TPSS run on TiSiC2 [P63mc] finished: unit cell volume (Z = 2) = 94.33 Å³
GGA-PBE run on beta-tin nitride finished: unit cell volume = 240.3 Å³, number of atoms in the cell = 14, volume per atom = 17.17 Å³
r²SCAN run on FeNiB2 [P21/m] finished: unit cell volume = 61.76 Å³, number of formula units Z = 2, volume per atom = 7.720 Å³
r2SCAN+rVV10 run on ScH2Br3 [P63/mmc] finished: unit cell volume = 314.8 Å³, number of atoms in the cell = 12, volume per atom = 26.23 Å³
HSE run on ZnAl2Se2S2 [C2] finished: unit cell volume = 321.7 Å³, number of formula units Z = 2
r²SCAN run on La3CuGeSe7 [P63] finished: unit cell volume = 623.3 Å³, number of formula units Z = 2
MS0 run on Ti4IrZn [P4/mmm] finished: unit cell volume (6 atoms) = 94.23 Å³
rigid-ion Morse (force field) run on BaCa2MgSnSiO8 [P3] finished: unit cell volume = 192.9 Å³, number of formula units Z = 1, volume per atom = 13.78 Å³
GGA-PBE run on α-BiB3O6 [C2] (remark: doubtful: it relaxed to a cell whose proportions differ from the given one's by over 8%) finished: unit cell volume = 248.4 Å³, number of formula units Z = 2
r2SCAN+rVV10 run on Ca4NPTe [Cmcm] finished: unit cell volume = 668.6 Å³, number of atoms in the cell = 28
r²SCAN run on Ag3(PO4)2 [P21/c] finished: unit cell volume (Z = 2) = 341.9 Å³
SevenNet-l3i5 (machine-learned potential) run on BaPbAlBiO6 [F-43m] finished: unit cell volume = 545.0 Å³, number of formula units Z = 4